DFT results

PBEsol run on silver aluminum telluride (AgAlTe2) (#115) finished: cell volume (4 atoms) = 119.7 Å³
r2SCAN run on KPbGaF6 (#149) finished: cell volume V (9 atoms) = 159.5 Å³, volume per atom = 17.72 Å³
PET-MAD-S 1.6 (machine-learned potential) run on Ta3Ir4Cu (Pmmm) finished: cell volume = 122.3 Å³, number of atoms in the cell = 8
PBEsol run on BiPd (#194) finished: unit-cell volume = 88.47 Å³, number of formula units Z = 2
rigid-ion Morse (force field) run on magnesium metasilicate (MgSiO3) (#12) finished: unit cell volume (Z = 4) = 203.1 Å³
PBEsol run on Hf3Ru4Sb (#166) finished: unit cell volume (hexagonal axes) = 394.0 Å³, number of formula units Z = 3
r2SCAN+rVV10 run on Na2MnGeSe4 (#82) finished: volume of the conventional unit cell = 420.0 Å³, number of formula units Z = 2
rVV10 run on Pb4H6Cl10Si4 (#2) finished: conventional cell volume = 605.0 Å³, number of formula units Z = 1
rev-vdW-DF2 run on LaAu2Ge2 (#139) finished: volume of the conventional unit cell = 209.9 Å³, number of formula units Z = 2
r2SCAN run on CaLuNi8B2 (P6/mmm) finished: volume of the unit cell (Z = 1) = 143.4 Å³
r2SCAN run on Ni3PtSi8 (Pm-3m) finished: cell volume V (Z = 1) = 165.4 Å³
r2SCAN run on RbZr2(AsO4)3 (R-3c) finished: conventional cell volume (hexagonal axes) = 1782 Å³, number of formula units Z = 6, volume per atom = 16.50 Å³
HSE06 run on Zr5Hg (#123) finished: cell volume V = 136.9 Å³, number of atoms in the cell = 6
LDA run on ScIn2AlN4 (#65) finished: cell volume V = 176.1 Å³, number of formula units Z = 2
r2SCAN run on NbRu2Pt (#123) finished: unit-cell volume = 59.08 Å³, number of formula units Z = 1
r2SCAN+SOC run on BaLaIr2Ge2 (#99) finished: unit cell volume = 145.1 Å³, number of formula units Z = 1
r2SCAN run on LaPd2Au (#123) finished: unit cell volume = 78.10 Å³, number of formula units Z = 1
PBEsol run on α-gallium finished: volume of the conventional unit cell (8 atoms) = 155.2 Å³, volume per atom = 19.41 Å³
r2SCAN+D3(BJ)-ATM run on Ca4Au2AsP (#10) finished: unit cell volume = 212.5 Å³, number of formula units Z = 1
r2SCAN run on Hf3ZrTa4N4 (I4mm) finished: unit cell volume (24 atoms) = 340.5 Å³
r2SCAN+rVV10 run on FeTaTe4 (#31) finished: cell volume V (Z = 4) = 616.3 Å³
PBEsol run on HfCu2 (#191) finished: unit-cell volume = 43.90 Å³, number of atoms in the cell = 3
r2SCAN run on ScPt3B (#99) finished: volume of the conventional unit cell (5 atoms) = 75.05 Å³
PBEsol run on Fe2Co3Ge (P-3m1) finished: unit cell volume (6 atoms) = 66.92 Å³